First-principles data

## HfFe4As2 (space group P42/mnm)
r2SCAN results
electron occupation of the 5d subshell per hafnium atom: 3.3
EF-referenced center of mass of the occupied Hf 5d partial DOS: -3.08 eV
electron occupation of the 3d subshell per iron atom: 6.8
EF-referenced center of mass of the occupied Fe 3d partial DOS: -2.71 eV
electron occupation of the 4s subshell per arsenic atom: 1.5
EF-referenced center of mass of the occupied As 4s partial DOS: -12.93 eV

## KCuCdS2 (space group P2/c)
r2SCAN+rVV10 results
electron occupation of the 3p subshell per sulfur atom: 5.1
occupied S 3p band center relative to the valence band maximum: -2.41 eV

## C9H10N4O4 (space group P-1)
r2SCAN+rVV10 results
electron occupation of the 2p subshell per nitrogen atom: 2.6
occupied N 2p band center relative to the valence band maximum: -6.25 eV

## CuGaAlO4 (space group P4122)
r2SCAN+U results
electron occupation of the 3d subshell per copper atom: 9.2
occupied Cu 3d band center relative to the valence band maximum: -3.38 eV
electron occupation of the 4s subshell per gallium atom: 0.5
occupied Ga 4s band center relative to the valence band maximum: -6.59 eV
electron occupation of the 4p subshell per gallium atom: 0.8
occupied Ga 4p band center relative to the valence band maximum: -4.49 eV